{"formula": "Hf₆CuZn₅", "sg": "Immm", "xc": "DFT-HSE06", "calculated band gap [eV]": 0.00}
{"formula": "NaTi₂Nb₂N₅", "sg": "C2/m", "xc": "DFT-r2SCAN", "calculated band gap [eV]": 0.00}